DFT results

Formula	Symmetry	Case	Method	Lowest optical phonon at the zone centre (negative if imaginary) [cm⁻¹]
CaLaAuZn	F-43m, no. 216	-	SOGGA	62.72
Zr3TiS8	R-3m, no. 166	at 8 GPa	rVV10	42.51